Computed values

Task: estimate the r2SCAN+U result for WInMnO₆ [P4₂nm, No. 102].
Answer: E_above_hull 59 meV per atom and crystal density 7.15 g/cm³

Task: estimate the DFT (r2SCAN) result for Al₁₂ZrMg₁₆ [R3m, No. 160] (remark: metallic, and in good metals electrons carry most of the heat).
Answer: Pugh's ductility index (B/G) 1.96, vl 6.45 km/s, transverse speed of sound 3.55 km/s, Debye-averaged speed of sound 3.96 km/s, TD 438 K and κ_min 1.0 W/(m K)

Q: What does DFT (r2SCAN) give for SrIr2Zn9 [I41/amd]?
A: The σ_abs/V for a small spherical nanoparticle in water at λ = 400–700 nm is 17 μm²/μm³ and the σ_abs/V for a small spherical nanoparticle in water at λ = 700–1350 nm is 4.4 μm²/μm³.

Task: estimate the DFT (r2SCAN) result for Ti2Pd8Sb [C2/m].
Answer: plasma frequency 3.07 eV, root mean square (RMS) electron velocity on the Fermi surface 3.15 ×10⁵ m/s, ρλ 18.1 ×10⁻¹⁶ Ω m², ωp,min 2.40 eV, ωp,max 3.69 eV and ρ0λ along the best axis 13.5 ×10⁻¹⁶ Ω m²

Q: What does DFT (r2SCAN) give for MgZrPt6 [P4/mmm]?
A: The Zr 4d PDOS at EF (states/eV/Zr atom) is 0.17 and the Pt 5d PDOS at EF (states/eV/Pt atom) is 0.79.

Q: What does hybrid DFT (HSE06) give for the (0001) facet of MnCaTeO₆ [P312, No. 149] (terminated by half a layer of Ca over 3 O, from the bulk band edges)?
A: The CBM depth below vacuum is 1.90 eV.

Q: What does DFT (r2SCAN) give for the (202̄1) facet of In₂CaP₂ [P6₃/mmc, No. 194] (remark: may be polar)?
A: The E_surf is 0.84 J/m^2.

Q: What does vdW-DF-cx give for YSi2 [P6/mmm] (+2.4% shear strain between [0001] and [1-100])?
A: The density of states within about 0.2 eV of the Fermi energy is 0.577 states/eV per atom, the average Fermi velocity is 6.953 10⁵ m/s, the E(ε) − E(0) is 1.515 meV per atom and the tangential stress is 1.148 GPa.